DFT results

Crystal & Space group & Case & Functional & Remark & Result & measured \\
\hline
SrCoNi2 & R-3m & - & PBEsol+DMFT & - & γ_el 147.72 mJ/(mol K²) & - \\
CoScTiZn & P4mm & in the unit cell of ScZrCoZn & PBEsol+DMFT & - & γ_el 12.812 mJ/(mol K²) & - \\
AuIn4PtSr2 & Amm2 & - & r2SCAN meta-GGA & - & ΔE_hull 7 meV per atom; energy of cohesion 3.50 eV/atom; density of states at the Fermi level 0.40 per eV per atom; γ_band 7.52 mJ/(mol K²); density 8.47 g/cc; spin-orbit-corrected formation energy per atom -0.715 eV/atom & - \\
Ge2Mg5Sn2 & Cmce & - & r2SCAN meta-GGA & - & ΔE_hull 111 meV per atom; energy of cohesion 2.70 eV/atom; density of states at the Fermi level 0.17 per eV per atom; γ_band 3.51 mJ/(mol K²); density 4.29 g/cc; spin-orbit-corrected formation energy per atom -0.166 eV/atom & - \\
InPt2Sr & R-3m & - & r2SCAN meta-GGA & - & ΔE_hull 78 meV per atom; energy of cohesion 4.67 eV/atom; density of states at the Fermi level 0.35 per eV per atom; γ_band 3.32 mJ/(mol K²); density 10.22 g/cc; spin-orbit-corrected formation energy per atom -0.742 eV/atom & - \\
Ta3PdAl2C & Fd-3m & - & r2SCAN meta-GGA & - & ΔE_hull 0.0 meV per atom; energy of cohesion 6.81 eV/atom; density of states at the Fermi level 0.36 per eV per atom; γ_band 5.95 mJ/(mol K²); density 11.72 g/cc; spin-orbit-corrected formation energy per atom -0.706 eV/atom & - \\
corundum-type Ga2O3 & - & - & r2SCAN meta-GGA & - & phonon entropy S_ph(50 K) 2.5 J/(mol K); phonon entropy S_ph(100 K) 15.0 J/(mol K); phonon entropy S_ph(200 K) 49.5 J/(mol K); phonon entropy S_ph(298 K) 82.0 J/(mol K); phonon entropy S_ph(600 K) 155.5 J/(mol K); phonon entropy S_ph(1000 K) 216.0 J/(mol K) & Ga2O3 (C2/m): standard entropy = 84.78 J/(mol K) (298 K) \\
BaCaF7Fe & P2/c & - & r2SCAN+U & - & phonon entropy S_ph(50 K) 24 J/(mol K); phonon entropy S_ph(100 K) 79 J/(mol K); phonon entropy S_ph(200 K) 185 J/(mol K); phonon entropy S_ph(298 K) 266 J/(mol K); phonon entropy S_ph(600 K) 427 J/(mol K); phonon entropy S_ph(1000 K) 551 J/(mol K) & - \\
RuS16W7 & Cm & - & r2SCAN+rVV10, harmonic, at constant volume & relaxed again to a volume 8% larger than its try's & molar heat capacity at constant volume at 298 K (harmonic, r²SCAN) 506 J/(mol K) & - \\
BaCl5Gd & C2/c & - & harmonic phonons (r2SCAN+rVV10, with PBEsol's Born charges) & - & r2SCAN first phonon gap ω_top/ω_bottom (no gap = 1) 1; r2SCAN-calculated energy of zero-point motion 27.3 meV per atom; vib. entropy (298 K, r2SCAN) 260.4 J/(mol K); molar heat capacity at constant volume at 298 K (harmonic, r²SCAN) 166.6 J/(mol K) & - \\
LaNi2B2C & I4/mmm & - & PBEsol+DMFT & - & γ_el 5.652 mJ/(mol K²) & - \\
PdSn2 with lead occupying 8 out of 16 tin sites & - & - & r2SCAN meta-GGA & it fails the test of stability & excess volume relative to the pure elements -5.57 %; enthalpy of formation from the elements -0.321 eV/atom; signed distance to the convex hull of competing phases (negative if stable) 0.062 eV/atom & - \\
AsSbSc4Se2 & P2/m & - & r2SCAN meta-GGA & - & ΔE_hull 40 meV per atom; energy of cohesion 4.91 eV/atom; density of states at the Fermi level 0.46 per eV per atom; γ_band 8.72 mJ/(mol K²); density 5.11 g/cc; spin-orbit-corrected formation energy per atom -1.590 eV/atom & - \\
CsCl-type AlPd & - & - & PET-OMAD-S (machine-learned potential) & - & average linear thermal expansion coefficient at 300 K 14.35 10⁻⁶/K; mode-averaged Grüneisen parameter at T = 300 K 2.421; molar heat capacity at constant pressure and 300 K 47.74 J/(mol K); entropy S at T = 298.15 K 65.24 J/(mol K) & - \\
hcp Ir & - & - & r2SCAN meta-GGA & - & lowest zone-center optical phonon frequency (negative if imaginary) 123.7 cm-1; average linear thermal expansion coefficient at 300 K 6.952 10⁻⁶/K; CTE perpendicular to c at 300 K 6.899 10⁻⁶/K; CTE ∥ c at 300 K 7.060 10⁻⁶/K; mode-averaged Grüneisen parameter at T = 300 K 2.725; molar heat capacity at constant pressure and 300 K 25.27 J/(mol K) & Ir (Fm-3m): linear thermal expansion coefficient = 6.8 10⁻⁶/K (approximate design value), Grüneisen parameter = 1.97; Ir (fcc, Fm-3m): linear thermal expansion coefficient = 6.5 10⁻⁶/K (293 to 373 K), linear thermal expansion coefficient = 6.6 10⁻⁶/K (293 K), heat capacity = 25 J/(mol K) (298 K) \\
Ti2PdIn & P4/mmm & - & r2SCAN meta-GGA & - & ΔE_hull 11 meV per atom; energy of cohesion 4.38 eV/atom; density of states at the Fermi level 0.66 per eV per atom; γ_band 6.20 mJ/(mol K²); density 7.63 g/cc & - \\
CrO4Sm & I4_122 & - & r2SCAN+U & - & heat capacity C_v at 50 K 19.2 J/(mol K); heat capacity C_v at 100 K 53.4 J/(mol K); heat capacity C_v at 200 K 93.0 J/(mol K); heat capacity C_v at 298 K 112.8 J/(mol K); heat capacity C_v at 600 K 136.8 J/(mol K); heat capacity C_v at 1000 K 144.6 J/(mol K) & - \\
Ti4Mn & R-3c & double counting: fixed, bands: r2scan, kelvin: 600 & r2SCAN+DMFT at 600 K with a fixed double counting & - & magnetic-ion contribution to the states at the poorer edge of the DMFT gap (0 if there is no gap or a wide band sets it) 0.00 %; electronic heat capacity coefficient by DMFT 33.5 mJ/(mol K²) & - \\
C5NbTa2Ti2 & C2/m & double counting: fixed, bands: r2scan, kelvin: 600 & r2SCAN+DMFT at 600 K with a fixed double counting & - & magnetic-ion contribution to the states at the poorer edge of the DMFT gap (0 if there is no gap or a wide band sets it) 0.00 %; electronic heat capacity coefficient by DMFT 6.8 mJ/(mol K²) & - \\
AuNb3Sn & P2_1/m & - & r2SCAN meta-GGA & - & ΔE_hull 95 meV per atom; energy of cohesion 5.31 eV/atom; density of states at the Fermi level 0.54 per eV per atom; γ_band 6.30 mJ/(mol K²); density 10.67 g/cc; spin-orbit-corrected formation energy per atom -0.133 eV/atom & - \\
MnNi3Rh4 & Pmma & - & r2SCAN meta-GGA & - & ΔE_hull 59 meV per atom; energy of cohesion 4.93 eV/atom; density of states at the Fermi level 1.03 per eV per atom; γ_band 19.52 mJ/(mol K²); density 10.49 g/cc & - \\
AuLaSn & F-43m & - & r2SCAN meta-GGA & - & heat capacity C_v at 50 K 40.5 J/(mol K); heat capacity C_v at 100 K 62.4 J/(mol K); heat capacity C_v at 200 K 71.4 J/(mol K); heat capacity C_v at 298 K 73.2 J/(mol K); heat capacity C_v at 600 K 74.4 J/(mol K); heat capacity C_v at 1000 K 74.7 J/(mol K) & - \\
Pd2S12Sn & P1 & - & r2SCAN+rVV10, harmonic & - & r2SCAN first phonon gap ω_top/ω_bottom (no gap = 1) 1.03; r2SCAN-calculated energy of zero-point motion 44.1 meV per atom; vib. entropy (298 K, r2SCAN) 422 J/(mol K) & - \\
Ti2Co2NiCuIn2 & P-4m2 & double counting: fixed, bands: r2scan, kelvin: 600 & r2SCAN+DMFT at 600 K with a fixed double counting & - & magnetic-ion contribution to the states at the poorer edge of the DMFT gap (0 if there is no gap or a wide band sets it) 0.00 %; electronic heat capacity coefficient by DMFT 35.2 mJ/(mol K²) & - \\
MnMo7 & P4/mmm & - & PBEsol+DMFT & - & γ_el 27.128 mJ/(mol K²) & - \\
Cu2NiSi & Fmmm & - & PBEsol+DMFT & - & γ_el 3.144 mJ/(mol K²) & - \\
Ba2Ge2In & P4/mbm & - & r2SCAN meta-GGA & - & ΔE_hull 125 meV per atom; energy of cohesion 3.40 eV/atom; density of states at the Fermi level 0.55 per eV per atom; γ_band 6.50 mJ/(mol K²); density 5.73 g/cc & - \\
CFN2Y & Cmcm & - & DFT (PBEsol) & - & lowest zone-center optical phonon frequency (negative if imaginary) 131.8 cm-1; mean high-frequency relative permittivity 4.245; average linear thermal expansion coefficient at 300 K 10.21 10⁻⁶/K; mode-averaged Grüneisen parameter at T = 300 K 1.024; molar heat capacity at constant pressure and 300 K 89.25 J/(mol K); entropy S at T = 298.15 K 89.35 J/(mol K) & - \\
Cu2SiS3 & Cc & - & a learned potential, quasi-harmonic to first order, at constant pressure, without any electrons' part, on a structure that the potential relaxed and DFT didn't & - & molar heat capacity C_p at 300 K using a machine-learning force field 130.8 J/(mol K) & - \\
β-ZrSi & Cmcm & - & DFT (PBEsol) & - & lowest zone-center optical phonon frequency (negative if imaginary) 162.5 cm-1; average linear thermal expansion coefficient at 300 K 7.122 10⁻⁶/K; mode-averaged Grüneisen parameter at T = 300 K 1.532; molar heat capacity at constant pressure and 300 K 44.42 J/(mol K); entropy S at T = 298.15 K 47.42 J/(mol K) & ZrSi (phase not stated): linear thermal expansion coefficient = 8.3 10⁻⁶/K \\
graphite (C) & P63/mmc & - & r2SCAN+rVV10 & - & ΔE_hull 0.0 meV per atom; energy of cohesion 7.71 eV/atom; density of states at the Fermi level 0.004 per eV per atom; γ_band 0.009 mJ/(mol K²); density 2.29 g/cc & cohesive energy = 7.4 eV per atom (graphite), Sommerfeld coefficient = 0.014 mJ/(mol K²) (graphite), density = 3.51 g/cm³ (lonsdaleite) \\
Gd3FeAlS7 & P63 & - & r2SCAN meta-GGA & - & heat capacity C_v at 50 K 76 J/(mol K); heat capacity C_v at 100 K 164 J/(mol K); heat capacity C_v at 200 K 245 J/(mol K); heat capacity C_v at 298 K 271 J/(mol K); heat capacity C_v at 600 K 292 J/(mol K); heat capacity C_v at 1000 K 296 J/(mol K) & - \\